Calculated properties

wurtzite Ge₀.₅Si₀.₅ (#186) | DFT (r2SCAN) | volume of the unit cell (4 atoms): 85.20 Å³
Al₃O₄Cl (#148) | r²SCAN+rVV10 | volume of the conventional unit cell (hexagonal axes): 817.4 Å³ | number of formula units Z: 6
intermetallic Cs₃Pt₃In (#12) | DFT (PBE) | volume of the unit cell (Z = 4): 1015 Å³
Ti₂SSe₂Te (#156) | DFT-LDA | volume of the conventional unit cell: 122.4 Å³ | number of formula units Z: 1 | volume per atom: 20.40 Å³
cristobalite-type BAsO₄ | WC | unit-cell volume: 139.8 Å³ | number of atoms in the cell: 12
PtLaSbO₆ (#149) | DFT (PBEsol) | volume of the conventional unit cell (Z = 1): 124.4 Å³ | volume per atom: 13.82 Å³
KGeP (#186) | DFT (r2SCAN) | conventional cell volume: 150.7 Å³ | number of formula units Z: 2
Mg₂Sb₂S₄BrCl (#8) | hybrid DFT (HSE06) | cell volume V: 470.0 Å³ | number of formula units Z: 2
intermetallic Hf₃TaTi₆Ir₂ (#160) | MACE-MPA-0 (machine-learned potential) | volume of the unit cell (hexagonal axes): 639.7 Å³ | number of atoms in the cell: 36
intermetallic MnPd₄Au₃ (#139) | DFT (r2SCAN) | unit-cell volume (Z = 2): 254.4 Å³
BaSiF₆ (#216) | DFT (r2SCAN) | cell volume (Z = 4): 505.0 Å³
ThSe₄Br₆ (#2) | r²SCAN+rVV10 | unit-cell volume (11 atoms): 361.8 Å³
AlGaNAs (#160) | DFT (r2SCAN) | unit-cell volume (hexagonal axes, Z = 3): 199.0 Å³ | volume per atom: 16.58 Å³
6H-BaTcO3 (P63/mmc) | DFT (r2SCAN) | cell volume: 407.1 Å³ | number of atoms in the cell: 30
intermetallic MgV₂Rh₉ (#123) | DFT (r2SCAN) | volume of the conventional unit cell (Z = 1): 164.5 Å³
K₃RhV₂O₈ (potassium rhodium vanadium oxide) (#164) | DFT (r2SCAN) | unit cell volume: 202.4 Å³ | number of atoms in the cell: 14 | volume per atom: 14.46 Å³